{"formula": "rhombohedral Ta₂Cr₃Fe", "sg": "R-3m", "xc": "SevenNet-0 (machine-learned potential)", "unit-cell volume (hexagonal axes) [Å³]": 246.0, "number of formula units Z": 3, "volume per atom [Å³]": 13.67}
{"formula": "tetragonal Hf₂SnSiO₈", "sg": "I-4m2", "xc": "DFT (PBE)", "unit-cell volume [Å³]": 292.1, "number of formula units Z": 2}
{"formula": "ZrTi2CuN", "sg": "P4/mmm", "xc": "DFT (PBEsol)", "unit-cell volume (Z = 1) [Å³]": 71.62}
{"formula": "monoclinic K₄Si₂As₃P", "sg": "Cm", "xc": "vdW-DF3-opt1", "unit-cell volume [Å³]": 560.4, "number of formula units Z": 2}
{"formula": "tetragonal sulfur diiodide", "sg": "P4₂/mnm", "xc": "DFT-LDA", "unit-cell volume [Å³]": 194.5, "number of atoms in the cell": 6}
{"formula": "tetragonal NaAgCdGeSe₄", "sg": "I-4", "xc": "hybrid DFT (HSE06)", "unit-cell volume (16 atoms) [Å³]": 444.0}
{"formula": "tetragonal Hf₁₀RuSb₅", "sg": "I422", "xc": "DFT (r2SCAN)", "unit-cell volume [Å³]": 672.6, "number of formula units Z": 2}
{"formula": "cubic Cu₃AuN", "sg": "Pm-3m", "xc": "hybrid DFT (HSE06)", "unit-cell volume (5 atoms) [Å³]": 60.47}